crystal  space group  method  ε′(633 nm)  optical dielectric constant (imaginary part, 633 nm)
NdZn2  Imma  r²SCAN  -4.9  18
WCr2Ga  P4/mmm  r²SCAN  23  24
LaY2Cu4Ga2  C2/m  r²SCAN  -11  14
C36 TaZn2  -  r²SCAN  -1.7  18
ZrPtZn2  Cmcm  r²SCAN  -1.5  19
Sc4Ni2C5  Pmm2  r²SCAN  6.9  18
Sr4LaAg5  P4/mmm  r²SCAN  -1.3  7.1
YMg4Ag2  Cmmm  r²SCAN  -11  17
RuPd8  I4/mmm  r²SCAN  -19  25
VMoCr2  P4/mmm  r²SCAN  16  35
IrGaAl  Pnma  r²SCAN  12  11
LaIr4In  F-43m  r²SCAN  -8.8  42